DFT results

Compound; Space group; Case; Functional; Superconducting temperature by isotropic Eliashberg theory [K]
Ba₂Zn₅Ga₃; Amm2; spin-orbit: if heavy; isotropic Eliashberg theory in r2SCAN; 1.5